r2SCAN+rVV10 gives I23 Bi12GeO20(100) on I-42m Zr3GeO8(001) an interfacial work of separation of 1.16 J m⁻², a shortest film–substrate distance of 2.10 Å and an interface dipole potential of -1.26 eV.
r2SCAN+rVV10 gives a ZrB2(10-11) (P6/mmm)/MgO(100) (Fm-3m) junction, fit 2 (remark: this method failed a lab check: work of separation) an interfacial work of separation of 1.20 J m⁻².
r2SCAN+rVV10 predicts that Pt(111) on a Hf-terminated SrHfO3(010) substrate (remark: this method failed a lab check: a work of adhesion's change between two substrates) has an interfacial work of separation of 1.46 J m⁻², a W_adh (upper limit 2 × metal surface energy) of 1.46 J m⁻² and a contact angle (CA) of 108 degrees.
r2SCAN+rVV10 gives P63/mmc WS2(0001) on Pmc21 AlInN2(110) [wurtzite (10-10)], fit 2 an interfacial work of separation of 0.637 J m⁻², a shortest film–substrate distance of 2.69 Å and an interface dipole potential of -0.379 eV.
r2SCAN+rVV10 gives P-4m2 HgCdTe2(001) [zincblende (100)] on C2/c Y2SiO5(10-1) an interfacial work of separation of 0.43 J m⁻², a shortest film–substrate distance of 2.53 Å and an interface dipole potential of -0.58 eV.
r2SCAN+rVV10 gives Cu(001) on a SrMoO4(112) substrate (remark: this method failed a lab check: a work of adhesion's change between two substrates) an interfacial work of separation of 0.84 J m⁻², a W_adh (upper limit 2 × metal surface energy) of 0.84 J m⁻² and a contact angle (CA) of 126 degrees.
r2SCAN+rVV10 predicts that a Si2CN4(100) (Aea2)/CaMg2Bi2(0001) (P-3m1) junction has an interfacial work of separation of 1.12 J m⁻², a shortest film–substrate distance of 1.98 Å and an interface dipole potential of 1.27 eV.
r2SCAN+rVV10 gives a ScAl3(111) (Pm-3m)/Ba2HfS4(001) (I4/mmm) junction (remark: this method failed a lab check: work of separation) an interfacial work of separation of 0.89 J m⁻².
r2SCAN+rVV10 gives a NaCl(100) (Fm-3m)/PtS(101) (P4_2/mmc) junction an interfacial work of separation of 0.375 J m⁻², a shortest film–substrate distance of 2.46 Å and an interface dipole potential of -1.82 eV.
r2SCAN+rVV10 predicts that a MnIr(112) (P4/mmm)/LiBr(100) (Fm-3m) junction, fit 3 (remark: this method failed a lab check: work of separation) has an interfacial work of separation of 0.736 J m⁻².
r2SCAN+rVV10 predicts that a NaCl(110) (Fm-3m)/PbTiO3(100) (P4mm) junction has an interfacial work of separation of 0.88 J m⁻², a shortest film–substrate distance of 2.40 Å and an interface dipole potential of 0.89 eV.
r2SCAN+rVV10 gives P63/mmc PdTe(0001) on Pnma Pd3B(010) an interfacial work of separation of 2.32 J m⁻², a shortest film–substrate distance of 2.49 Å and a Φ(PdTe) − Φ(Pd3B) of 0.387 eV.
r2SCAN+rVV10 gives a NbGe2(10-10) (P6_222)/PbTiO3(110) (Pm-3m) junction (remark: this method failed a lab check: work of separation) an interfacial work of separation of 1.84 J m⁻².
r2SCAN+rVV10 predicts that Im-3m Mo(110) on I222 Ag2BaSnSe4(100) (remark: this method failed a lab check: work of separation) has an interfacial work of separation of 2.19 J m⁻².
r2SCAN+rVV10 predicts that an InGaP2(100) (P-4m2) [zincblende (110)]/CdS(110) (F-43m) junction has an interfacial work of separation of 1.45 J m⁻², a shortest cross-interface distance d_min of 2.36 Å and an interface dipole energy of 0.11 eV.
r2SCAN+rVV10 predicts that a Na2S5(110) (Pnma)/ZnGa2O4(110) (Fd-3m) junction has an interfacial work of separation of 0.76 J m⁻², a shortest film–substrate distance of 2.24 Å and an interface dipole potential of -1.00 eV.